DFT results

According to r2SCAN, PaIn2Ba3O9 (P-3m1, no. 164) has a local magnetic moment on Pa of 0.04 Bohr magnetons.
According to r2SCAN, In2MgSc9 (P4/mmm, no. 123) has a local magnetic moment on In of -0.07 Bohr magnetons.
At the r²SCAN+U+rVV10 level, MnPbKCl6 (C2/c, no. 15) shows a local magnetic moment on Mn of 3.77 Bohr magnetons.
According to r2SCAN, CaCu5-type Ni5Yb has a local magnetic moment on Yb of 0.40 Bohr magnetons.
At the r²SCAN+U+rVV10 level, orthominasragrite (VO(SO4)·5H2O) shows a local magnetic moment on V of 0.73 Bohr magnetons.
At the r²SCAN+rVV10 level, PaBi2Cs2S6 (C2/m, no. 12) shows a local magnetic moment on Pa of 0.93 Bohr magnetons.
According to r²SCAN+U, CsBe2MoF8 (R-3) has a local magnetic moment on Mo of 1.78 Bohr magnetons.
At the r²SCAN+U level, copper manganite (I41/amd, no. 141) shows a local magnetic moment on Cu of -0.45 Bohr magnetons, a local magnetic moment on Mn of 3.33 Bohr magnetons and a local magnetic moment on O of -0.06 Bohr magnetons.